## Bi$_{2}$SbTe$_{5}$ [C2/m, #12]
r2SCAN+rVV10 results
atomic volume: 34.3 Å³ per atom

## CuNiBa$_{6}$ [P$\bar{3}$1c, #163]
BEEF-vdW results
atomic volume: 50.4 Å³ per atom

## PtPdCe$_{4}$N$_{4}$ [Cmmm, #65]
PET-OMat-S (machine-learned potential) results
atomic volume: 16.3 Å³ per atom

## TiZrSe$_{6}$ [P$\bar{1}$, #2]
r2SCAN+D3(BJ) results
atomic volume: 22.8 Å³ per atom

## β-Mo$_{2}$HfO$_{8}$, under uniaxial strain of +1.5% in the [100] direction
PET-OMat-S (machine-learned potential) results
atomic volume: 13.3 Å³ per atom

## RbSbTeO$_{6}$ [Imma, #74]
r2SCAN results
atomic volume: 14.7 Å³ per atom

## Si$_{3}$GeS$_{4}$ [Cm, #8]
rVV10 results
atomic volume: 23.0 Å³ per atom

## Sm$_{2}$Te [R$\bar{3}$m, #166]
HSE06 results
atomic volume: 33.8 Å³ per atom

## Ti$_{3}$Se$_{2}$S$_{4}$ [P3m1, #156]
r2SCAN+rVV10 results
atomic volume: 20.2 Å³ per atom

## RuFeK$_{2}$O$_{6}$ [R3m, #160]
SevenNet-l3i5 (machine-learned potential) results
atomic volume: 14.6 Å³ per atom

## Sr2AlTaO6 [P4/mmm], P4/mmm order with 67% unlike pairs
PBEsol results
atomic volume: 11.9 Å³ per atom

## In$_{2}$CuPd$_{9}$ [P4/mmm, #123]
r2SCAN results
atomic volume: 15.4 Å³ per atom

## HfBaAs$_{2}$O$_{8}$ [P$\bar{3}$m1, #164]
CHGNet 0.3.0 (machine-learned potential) results
atomic volume: 17.1 Å³ per atom

## Si5C3Ge2 [Imm2]
OFR2 results
remark: doubtful: it relaxed to a cell whose proportions differ from the given one's by over 8%
atomic volume: 13.8 Å³ per atom

## Ta4Co2C [Fd-3m]
r2SCAN results
atomic volume: 14.0 Å³ per atom

## RbRa2IO6 [R-3]
r2SCAN results
atomic volume: 17.8 Å³ per atom